Simulation summary

HSE06 gives the point defect Hᵢ in chalcopyrite magnesium silicon arsenide a transition level (1-/1+) above E_v of 1.15 eV and a transition level (1-/1+) below E_c of 0.66 eV.
r²SCAN gives Ag2PdF6 (space group P-31m) a V/N of 14.2 A^3/atom.
r²SCAN gives VRuB (space group P-62m) an interband imaginary permittivity ε″ at 3 eV of 31 and an interband imaginary permittivity ε″ at 5 eV of 11.
r2SCAN+rVV10 predicts that Ba₅SnTe₆ (space group C2/m) has a formation energy relative to the convex hull of 37 meV atom⁻¹, an energy of cohesion of 4.24 eV per atom, a ρ of 5.26 g/cm^3 and a formation enthalpy with spin-orbit coupling of -1.764 eV per atom.
r²SCAN gives AgMgRhF6 (space group P-31c) (at 600 K) a Λ_median of heat-carrying phonons of 3.7 nm, a median group velocity v_g of the heat carriers of 1.7 km/s and a median phonon scattering time for heat-carrying modes of 2.2 ps.
r2SCAN+U predicts that Mg₂Mn(PO₄)₂ (space group P2₁/c) has a single-crystal elastic constant C46 of -5.5 GPa.
r²SCAN predicts that Ag2CdSiTeS3 (space group Cm) has a per-axis u_rms of Cd at T = 0 K of 4.9 pm, a per-axis u_rms of Cd at T = 300 K of 14.6 pm, a per-axis u_rms of Te at T = 0 K of 4.2 pm and a per-axis u_rms of Te at T = 300 K of 13.1 pm.
r²SCAN gives SrPt2AlSn (space group P21/m) a Pt–Al nearest-neighbor distance of 2.55 angstrom, a Pt–Sn nearest-neighbor distance of 2.66 angstrom and a Sr–Pt nearest-neighbor distance of 3.31 angstrom.
r²SCAN gives Ba₂SrOsO₆ (space group I4/m) a V_zz at the Ba nucleus of -5.91 ×10²¹ V/m², a η_Q(Ba) of 0.00, a magnitude of C_Q(Ba) of 33.7 MHz, a frequency of the uppermost Ba NQR line of 16.9 MHz, a V_zz at the Sr nucleus of -0.85 ×10²¹ V/m² and a η_Q(Sr) of 0.00.
PET-OMat-S (machine-learned potential) gives Na₄CuNCl₂ (space group Immm) (remark: without LO-TO splitting) a highest Γ-point phonon frequency of 686 cm-1.
HSE06 predicts that strontianite (strontium carbonate) has a computed E_g of 6.44 eV.
r²SCAN gives LaYCo₂Sn₂C (space group Cm) a real relative permittivity (n² − k²) at 633 nm of 3.0 and an imaginary dielectric function ε_2(633 nm) of 17.